YMg3Zn [P21/m, no. 11] by DFT (r2SCAN) (remark: metallic, and in good metals electrons carry most of the heat) → bulk modulus divided by modulus of rigidity 1.91, longitudinal sound velocity v_L 4.99 km s⁻¹, shear sound velocity 2.77 km s⁻¹, mean acoustic wave velocity 3.08 km s⁻¹, Debye temp. 323 K, amorphous limit of the lattice thermal conductivity 0.72 W/mK
Ti5Te4 [I4/m], Hf substituting for Ti (7-fold site), 1 in 15 by TM (remark: doubtful: it includes the strain energy of another functional's geometry) → substitution energy E_sub 0.17 eV
HoRhZn [Pnma, no. 62] by DFT (r2SCAN) → distance between the nearest rhodium and zinc atoms 2.60 Å, distance between the nearest holmium and rhodium atoms 2.87 Å
Rb2CuPS4 [Fddd] by r2SCAN+rVV10 → m_e* 1.80 mₑ